Calculated properties

Within r²SCAN, MgPd<sub>4</sub>Zn<sub>8</sub> (I4/mmm) is found to have a volume of 15 Å³/atom.

Ba<sub>2</sub>CuO<sub>4</sub> (I4/mmm) was studied in r²SCAN, where its volume equals 15 Å³/atom.

Within PBEsol+D3(BJ), NaAgBr<sub>2</sub> (R-3m) is found to have a volume of 23 Å³/atom.

Within SevenNet-l3i5 (machine-learned potential), LiLu2NbO6 (P21/c) (+0.8% biaxial strain in the (010) plane) is found to have a volume of 12 Å³/atom.

Within optB88-vdW, LuZr<sub>3</sub>In<sub>2</sub> (P-3m1) is found to have a volume of 23 Å³/atom.

BaCuAsS<sub>4</sub> (I-4) was studied in r²SCAN+rVV10, where its volume equals 26 Å³/atom.

La<sub>4</sub>SnTeSe<sub>2</sub> (Imma) was studied in r²SCAN+rVV10, where its volume equals 31 Å³/atom.

Nb<sub>2</sub>NiAs (P2<sub>1</sub>/m) was studied in r²SCAN, where its volume equals 15 Å³/atom.